{"compound": "BaMn2O(PO4)2", "space_group": "C2", "method": "HSE06", "sizes of the largest moments within atomic spheres (Mn) [μB]": 3.25}
{"compound": "Pb6MoO6(BO3)2", "space_group": "Cmcm", "method": "r²SCAN + SOC", "valence spin splitting [meV]": 0.00, "valence spin splitting coefficient α [eV Å]": 0.00, "conduction spin splitting [meV]": 0.00, "conduction spin splitting coefficient α [eV Å]": 0.00}